Simulation summary

Within r²SCAN with HSE06 band edges, MgGa2 on GaP(001) (remark: this method failed its lab check) is found to have a barrier height ΦBn of 1.12 eV and a barrier height ΦBp of 1.11 eV.

Within r²SCAN with HSE06 band edges, the VRh–Ge(100) interface (remark: this method failed its lab check) is found to have a barrier height ΦBn of 0.57 eV and a barrier height ΦBp of 0.09 eV.

rhombohedral RbYS2(10-11) contacted by hexagonal Zr(10-10) was studied in r²SCAN+rVV10 with HSE06 band edges (remark: this method failed a lab check: a barrier's change between two metals on one substrate), where its barrier height ΦBn equals 0.29 eV and its barrier height ΦBp equals 2.93 eV.

an a-SiO0.8N0.8/4H-SiC gate stack was studied in r²SCAN with hybrid band edges (remark: a learned potential made the glass; this method failed a lab check: barrier for electrons), where its conduction band offset of the insulator with respect to the semiconductor equals 2.36 eV.

cubic BaSnO3(110) contacted by cubic Ir(111), lattice match 3 was studied in r²SCAN+rVV10 with HSE06 band edges (remark: this method failed a lab check: a barrier's change between two metals on one substrate), where its barrier height ΦBn equals -0.0526 eV and its barrier height ΦBp equals 2.64 eV.

Within r²SCAN+rVV10 with HSE06 band edges, cubic CaO(100) contacted by body-centered cubic Ta(100) (remark: this method failed a lab check: a barrier's change between two metals on one substrate) is found to have a barrier height ΦBn of 0.603 eV and a barrier height ΦBp of 4.71 eV.

Within r²SCAN+rVV10 with HSE06 band edges, Pnnm CuSe2(101) on P4mm BaTiO3(100) (remark: this method failed a lab check: a barrier's change between two metals on one substrate) is found to have a barrier height ΦBn of 1.35 eV and a barrier height ΦBp of 1.93 eV.

Within r²SCAN with HSE06 band edges, WSi2 on GaP(110) (remark: this method failed a lab check: a barrier's change between two contacts on one III–V crystal; this method failed a lab check: a barrier's change between two nitrides or other such compounds on Si or Ge) is found to have a barrier height ΦBn of 1.14 eV and a barrier height ΦBp of 1.09 eV.